First-principles data

PBE predicts that Si4 W1 Zr1 (#22) has a cell volume V of 362.8 Å³ and a number of atoms in the cell of 24. r2SCAN gives O2 Si7 Y2 (#166) a cell volume V (hexagonal axes) of 1221 Å³ and a number of formula units Z of 6. r²SCAN+rVV10 gives orthorhombic CaCl2 (Pnnm) a cell volume V of 164.2 Å³ and a number of atoms in the cell of 6. r2SCAN predicts that TaRe3S4Te4 (R3m) has a cell volume V (hexagonal axes) of 804.4 Å³ and a number of formula units Z of 3. r2SCAN predicts that Sr2SnS3F2 (Pnma) has a cell volume V of 673.3 Å³ and a number of formula units Z of 4. HSE06 gives Br5 Cl1 S1 Tl2 (#107) a cell volume V of 555.6 Å³ and a number of formula units Z of 2. r2SCAN gives As4 Fe1 Rh1 (#10) a cell volume V of 97.92 Å³ and a number of formula units Z of 1. r2SCAN gives Ga5 Nb1 Ru6 (#65) a cell volume V (Z = 2) of 332.2 Å³.